{"formula": "LiPbSn", "sg": "P63/mmc", "xc": "LDA", "volume of the unit cell (6 atoms) [Å³]": 150.4}
{"formula": "VPd2Au", "sg": "Fmmm", "xc": "PBEsol", "volume of the unit cell [Å³]": 235.5, "number of formula units Z": 4}
{"formula": "Mg2RuCu", "sg": "P4/mmm", "xc": "r²SCAN", "volume of the unit cell (Z = 1) [Å³]": 59.33}
{"formula": "Ni2CuAl", "sg": "Pmm2", "xc": "PET-OMat-S (machine-learned potential)", "volume of the unit cell [Å³]": 46.69, "number of formula units Z": 1}
{"formula": "Ta7Pd6", "sg": "R-3m", "xc": "r²SCAN", "volume of the unit cell (hexagonal axes) [Å³]": 642.7, "number of formula units Z": 3, "volume per atom [Å³]": 16.48}
{"formula": "gadolinium oxyfluoride", "sg": "R-3m", "xc": "MACE-MPA-0+D3(BJ) (machine-learned potential)", "volume of the unit cell (hexagonal axes) [Å³]": 251.1, "number of formula units Z": 6, "volume per atom [Å³]": 13.95}
{"formula": "InGa4Sb5", "sg": "I-4", "xc": "MACE-MPA-0 (machine-learned potential)", "volume of the unit cell [Å³]": 619.5, "number of formula units Z": 2}
{"formula": "Sn", "sg": "P6/mmm", "xc": "PBEsol", "volume of the unit cell (1 atom) [Å³]": 26.85, "volume per atom [Å³]": 26.85}
{"formula": "tin ditelluride", "sg": "P63mc", "xc": "PBE+D3(BJ)", "volume of the unit cell (6 atoms) [Å³]": 182.7}
{"formula": "FeCoB2", "sg": "P21/c", "xc": "PBEsol", "volume of the unit cell (16 atoms) [Å³]": 121.6, "volume per atom [Å³]": 7.601}
{"formula": "HgGaAlSe4", "sg": "I-4", "xc": "r²SCAN+rVV10", "volume of the unit cell (14 atoms) [Å³]": 357.7}
{"formula": "MnGe2", "sg": "Fmmm", "xc": "PET-OMat-S (machine-learned potential)", "volume of the unit cell (Z = 4) [Å³]": 166.8}
{"formula": "Co3Zn2Ga", "sg": "P-3m1", "xc": "r²SCAN", "volume of the unit cell (Z = 1) [Å³]": 68.63, "volume per atom [Å³]": 11.44}
{"formula": "MgLaPd2", "sg": "P4/mmm", "xc": "WC", "volume of the unit cell (4 atoms) [Å³]": 78.87}
{"formula": "NbNi15Sb4", "sg": "P4/mmm", "xc": "r²SCAN", "volume of the unit cell (20 atoms) [Å³]": 250.0}
{"formula": "Ge6SiC", "sg": "P3m1", "xc": "PBEsol", "volume of the unit cell [Å³]": 157.1, "number of atoms in the cell": 8, "volume per atom [Å³]": 19.64}
{"formula": "Rb2PbO3", "sg": "C2/m", "xc": "r²SCAN", "volume of the unit cell [Å³]": 433.7, "number of atoms in the cell": 24}
{"formula": "ZnGeTeO6", "sg": "P321", "xc": "HSE06", "volume of the unit cell (Z = 3) [Å³]": 283.8, "volume per atom [Å³]": 10.51}
{"formula": "Cr2In", "sg": "I4/mmm", "xc": "LAK", "volume of the unit cell (Z = 2) [Å³]": 90.17, "volume per atom [Å³]": 15.03}
{"formula": "NbMoSe4", "sg": "Pm", "xc": "r²SCAN+rVV10", "volume of the unit cell (Z = 1) [Å³]": 127.8}
{"formula": "Ca2Ag3In", "sg": "Cm", "xc": "GAM", "volume of the unit cell [Å³]": 319.0, "number of formula units Z": 2, "volume per atom [Å³]": 26.58}
{"formula": "SrAgSF", "sg": "P4/nmm", "xc": "r²SCAN+rVV10", "volume of the unit cell (Z = 2) [Å³]": 148.0, "volume per atom [Å³]": 18.50}
{"formula": "PbBiFeTiO6", "sg": "Imm2", "xc": "r²SCAN", "volume of the unit cell [Å³]": 266.6, "number of formula units Z": 2, "volume per atom [Å³]": 13.33}
{"formula": "CdHg2ZnTe4", "sg": "Amm2", "xc": "BEEF-vdW", "volume of the unit cell [Å³]": 575.0, "number of atoms in the cell": 16}
{"formula": "TiGa3", "sg": "P4/mmm", "xc": "MACE-MPA-0 (machine-learned potential)", "volume of the unit cell [Å³]": 69.03, "number of atoms in the cell": 4}
{"formula": "SiSeS", "sg": "P21", "xc": "HSE06+D3", "volume of the unit cell [Å³]": 310.9, "number of formula units Z": 4}
{"formula": "AgAuCu2In8", "sg": "I4/mmm", "xc": "r²SCAN", "volume of the unit cell (24 atoms) [Å³]": 534.6}
{"formula": "Fe2SbF3", "sg": "C2", "xc": "r²SCAN+U", "volume of the unit cell [Å³]": 201.7, "number of formula units Z": 2}
{"formula": "ScHfS", "sg": "P4/nmm", "xc": "PBEsol", "volume of the unit cell (6 atoms) [Å³]": 115.4}
{"formula": "Sc2GeTe", "sg": "R-3m", "xc": "PBEsol", "volume of the unit cell (hexagonal axes, 12 atoms) [Å³]": 269.6}
{"formula": "AgSnBi", "sg": "R-3m", "xc": "PBEsol", "volume of the unit cell (hexagonal axes, 18 atoms) [Å³]": 504.0, "volume per atom [Å³]": 28.00}
{"formula": "Y4ScGe3", "sg": "P-31m", "xc": "PBE", "volume of the unit cell (16 atoms) [Å³]": 386.4}